| crystal | space group | case | method | frequency below which heat is carried in 100 nm grains (50%) [cm-1] | frequency below which heat is carried in 100 nm grains (90%) [cm-1] |
|---|---|---|---|---|---|
| VSe3 | #11 | absolute temperature 600 K | r²SCAN+rVV10 | 48 | 111 |
| FeGe(BO3)2 | P-1 | at 300 K | r²SCAN+U | 130 | 311 |
| SrCuScS3 | #63 | absolute temperature 300 K | DFT-r2SCAN | 84 | 197 |
| Ag2PdCr2S6 | #12 | absolute temperature 300 K | DFT-r2SCAN | 96 | 175 |
| Ca2La3Sb3O14 | #166 | absolute temperature 300 K | DFT-r2SCAN | 79 | 292 |
| NaHg2O2I | P6222 | at 300 K | DFT-r2SCAN | 40 | 114 |
| ScPSe2S2 | #2 | absolute temperature 300 K | r²SCAN+rVV10 | 41 | 110 |
| CsPdAlF6 | #62 | absolute temperature 300 K | DFT-r2SCAN | 155 | 540 |